Simulation summary

With PBEsol+DMFT, we obtain for Co₂Ni₉As [P4/mmm] an electronic heat capacity coefficient γ of 239.2 mJ/(mol K²).
With PBEsol+DMFT, we obtain for Ni₃Sb₂ [Ibam] (on the lattice of Pd3Sb2) an electronic heat capacity coefficient γ of 11.025 mJ/(mol K²).
Calculations on HfTiN [P2/m] with PBEsol+DMFT yield an electronic heat capacity coefficient γ of 5.805 mJ/(mol K²).
With PBEsol+DMFT, we obtain for ZrVBi [I4/mmm] an electronic heat capacity coefficient γ of 17.058 mJ/(mol K²).
With PBEsol+DMFT, we obtain for ZrVCu₂Ge₄ [P4mm] an electronic heat capacity coefficient γ of 6.216 mJ/(mol K²).
Calculations on ScVSi [P4/nmm] with PBEsol+DMFT yield an electronic heat capacity coefficient γ of 13.515 mJ/(mol K²).
Calculations on Pd₂PtSn [P4/mmm] (-1.5% biaxial strain in the (001) plane) with PBEsol+DMFT yield an electronic heat capacity coefficient γ of 1.876 mJ/(mol K²).
With PBEsol+DMFT, we obtain for Ti₂RuCoSb₂ [R3m] (on the lattice of Ti2FeCoSb2) an electronic heat capacity coefficient γ of 15.714 mJ/(mol K²).
Calculations on VReS₃Te [P3m1] (on the lattice of MoReS3Te) with PBEsol+DMFT yield an electronic heat capacity coefficient γ of 18.210 mJ/(mol K²).
With PBEsol+DMFT, we obtain for NbVCo₂Sb₂ [P4̄m2] an electronic heat capacity coefficient γ of 98.70 mJ/(mol K²).
With PBEsol+DMFT, we obtain for Hf₂CoSi₂ [C2/m] an electronic heat capacity coefficient γ of 8.685 mJ/(mol K²).
Calculations on ScCo₂Zn [Cmcm] with PBEsol+DMFT yield an electronic heat capacity coefficient γ of 9.868 mJ/(mol K²).
With PBEsol+DMFT, we obtain for P-Ti₃AlC an electronic heat capacity coefficient γ of 7.585 mJ/(mol K²).
Calculations on the (101) VNi₈ surface [I4/mmm] (9.4 Å film) with PBEsol+DMFT yield an electronic heat capacity coefficient γ of 76.716 mJ/(mol K²).
With PBEsol+DMFT, we obtain for YTiPt₂ [P4/mmm] an electronic heat capacity coefficient γ of 6.096 mJ/(mol K²).
Calculations on HfCo₂Al [I4/mmm] with PBEsol+DMFT yield an electronic heat capacity coefficient γ of 22.256 mJ/(mol K²).